Calculated properties

CaPdTe (No. 194), at 300 kelvin by r2SCAN meta-GGA → median mean free path of heat-carrying phonons 7.7 nm, thermal-conductivity-weighted median phonon group velocity 1.6 km s⁻¹, median τph (heat carriers) 4.3 ps
BaO9Si4 (No. 188), at 300 kelvin by r2SCAN meta-GGA → median mean free path of heat-carrying phonons 7.2 nm, thermal-conductivity-weighted median phonon group velocity 3.1 km s⁻¹, median τph (heat carriers) 2.6 ps